## tetragonal lanthanum vanadate in I41/amd, tetragonal, Ru substituting for vanadium (Ru_{V})
the study of a defect (r2SCAN, along one configuration coordinate) results
full width at half-maximum (FWHM) of the defect-related PL band at 300 K: 0.76 eV
Huang-Rhys factor of the defect: 17.8

## monoclinic Bi2(SeO3)2(SeO4) in C2/c, monoclinic, Sn substituting for Bi (Sn_{Bi})
the study of a defect (r2SCAN, along one configuration coordinate) results
full width at half-maximum (FWHM) of the defect-related PL band at 300 K: 0.69 eV
Huang-Rhys factor of the defect: 24.9

## trigonal Cd5Se4S in P3m1, trigonal, Sb substituting for S (Sb_{S})
the study of a defect (r2SCAN+rVV10, along one configuration coordinate) results
full width at half-maximum (FWHM) of the defect-related PL band at 300 K: 0.31 eV
Huang-Rhys factor of the defect: 14.7

## forsterite (magnesium orthosilicate), Al substituting for Si (Al_{Si})
the study of a defect (r2SCAN, along one configuration coordinate) results
full width at half-maximum (FWHM) of the defect-related PL band at 300 K: 0.79 eV
Huang-Rhys factor of the defect: 20.2

## monoclinic Cd2Zn2TeSe3 in C2, monoclinic, Ag substituting for Cd (Ag_{Cd})
the study of a defect (r2SCAN+rVV10, along one configuration coordinate) results
full width at half-maximum (FWHM) of the defect-related PL band at 300 K: 0.21 eV
Huang-Rhys factor of the defect: 7.8

## triclinic MgC20N2F28 in P-1, triclinic, Li substituting for Mg (Li_{Mg})
the study of a defect (r2SCAN+rVV10, along one configuration coordinate) results
full width at half-maximum (FWHM) of the defect-related PL band at 300 K: 0.44 eV
Huang-Rhys factor of the defect: 3.8